* MgLa3Zn4 (R-3m, rhombohedral): PET-OMat-S (machine-learned potential) unit cell volume (hexagonal axes, Z = 3) 600.5 Å³
* BaSrIn2 (R3m): DFT-LDA unit cell volume (hexagonal axes, 12 atoms) 420.3 Å³
* LaTlInSbSe4 (P2/m): GGA-PBEsol conventional cell volume 231.9 Å³, number of formula units Z 1
* Ba2YInAg2S2Se4 (C2/m, monoclinic): HSE volume of the conventional unit cell (Z = 2) 616.9 Å³, volume per atom 25.70 Å³
* xenotime YPO4 (I41/amd): HSE unit cell volume 286.8 Å³, number of atoms in the cell 24
* ZnSn3O7 (Pmn2_1, orthorhombic): r²SCAN conventional cell volume (22 atoms) 263.8 Å³
* K4PdSe4S (Pmm2, orthorhombic): r2SCAN+rVV10 cell volume (Z = 2) 541.2 Å³
* Mg2Cu3In (P6_3/mmc, hexagonal): r²SCAN unit cell volume (Z = 2) 191.8 Å³